DFT results

r2SCAN+rVV10 gives potassium trichlorocuprate(I) (K<sub>2</sub>CuCl<sub>3</sub>) (#62) a c<sub>v</sub> at 298 K of 0.580 kJ/(kg K).
DFT (r2SCAN) gives PbGe(PO<sub>4</sub>)<sub>2</sub> (#15) a c<sub>v</sub> at 298 K of 0.416 kJ/(kg K).
DFT (r2SCAN) gives Bi7O5F11 (C2) a c<sub>v</sub> at 298 K of 0.289 kJ/(kg K).
r2SCAN+rVV10 predicts that GaAsSeS<sub>3</sub> (#1) has a c<sub>v</sub> at 298 K of 0.420 kJ/(kg K).
DFT (r2SCAN) predicts that thallium(I) orthovanadate (Tl<sub>3</sub>VO<sub>4</sub>) (#44) has a c<sub>v</sub> at 298 K of 0.231 kJ/(kg K).
r2SCAN+rVV10 predicts that HgZn2Se3 (Cc) has a c<sub>v</sub> at 298 K of 0.252 kJ/(kg K).
r2SCAN+rVV10 gives Pb6MoO6(BO3)2 (Cmcm) a c<sub>v</sub> at 298 K of 0.258 kJ/(kg K).
DFT (r2SCAN) predicts that potassium yttrium pyrophosphate (KYP<sub>2</sub>O<sub>7</sub>) (#14) has a c<sub>v</sub> at 298 K of 0.613 kJ/(kg K).